Calculated properties

| Formula | Space group | Theory | Result |
|---|---|---|---|
| Fe6RhIr5 | Cmmm | DFT (r2SCAN) | unsigned on-site spin magnetic moment (Fe, w/ SOC) 3.35 μ_B |
| Tl3Ce3PaSe8 (thallium cerium protactinium selenide) | R-3m | r²SCAN+rVV10 | unsigned on-site spin magnetic moment (Ce, w/ SOC) 1.00 μ_B; unsigned on-site spin magnetic moment (Pa, w/ SOC) 0.85 μ_B; total ms (with SOC) 3.90 μB per formula unit |